First-principles data

[r2SCAN] monoclinic YRh in No. 11: cell volume (4 atoms) = 84.21 Å³